With r2SCAN meta-GGA, we obtain for Y₄ZnAl₁₂ in Im-3m, No. 229 (remark: metallic, and in good metals electrons carry most of the heat) a B/G ratio of 1.61, a vl of 6.03 km s⁻¹, a shear wave velocity of 3.51 km s⁻¹, an average sound velocity of 3.90 km s⁻¹, a TD of 433 K and a minimum lattice thermal conductivity of 1.0 W/(m·K).
With r2SCAN meta-GGA, we obtain for LuPtAu₂ in Pmmn, No. 59 an E_form of -0.84 eV/atom.
With r2SCAN meta-GGA, we obtain for Ce₂Ni₅C₃ in P4/mbm, No. 127 an on-site magnetic moment m_Ce of 0.82 μ_B.
With r2SCAN meta-GGA, we obtain for NbNi12Sb3 in P4/mmm a 5p orbital population per Sb atom (occupied states) of 3.6 and a centre of gravity of the occupied Sb 5p states with respect to the Fermi energy of -5.42 eV.
With r2SCAN meta-GGA, we obtain for YSc₂Ga₆ in P6/mmm, No. 191 a wavelength at the reflectance minimum of 620 nm and a reflectivity at the dip of 50 %.
Calculations on Al 2p core electrons in SrAl₄ in I4/mmm, No. 139 (reference: aluminium, in space group 225) with r2SCAN meta-GGA yield a binding energy relative to the Fermi level of 72.28 eV, a shift in binding energy of -0.42 eV, an initial-state contribution to the core-level shift of -0.37 eV and a final-state screening contribution to the chemical shift of -0.04 eV.
Calculations on TiGeTe₆ in C2/m, No. 12 with r2SCAN+rVV10 and r2SCAN yield a conduction-band Fröhlich electron–phonon coupling constant of 0.345, an electron polaron binding energy of 4.6 meV, an e⁻ polaron eff. mass of 0.26 m0 and a mean LO phonon frequency ωLO of 13 meV.
Calculations on Rb₃TeF₇ in P4/mbm, No. 127 with r2SCAN meta-GGA yield a formation energy relative to the convex hull of 57 meV/atom, a cohesive energy Ec of 3.60 eV/atom, a D_calc of 4.03 g/cm³ and a formation enthalpy with spin-orbit coupling of -2.619 eV/atom.
With AM05, we obtain for Mo₂IrRh in P4/mmm, No. 123 an E_form of -0.26 eV/atom.
With r2SCAN meta-GGA, we obtain for TbDy(PO₄)₂ in I-4m2, No. 119 a valence-band separation Ev1 − Ev2 of 0.04 eV.
Calculations on a bilayer with GeSe on top of WS₂ with HSE06 with r2SCAN's spin-orbit shift yield a computed bandgap of WS₂ of 2.04 eV and a computed bandgap of GeSe of 1.82 eV.
With r2SCAN+rVV10, we obtain for AgRhTe₄ in P2/m, No. 10 a L* (CIELAB colour) of 80, an a* coordinate in CIELAB color space of 1, a CIE b* of 2 and a C* (CIELAB color) of 2.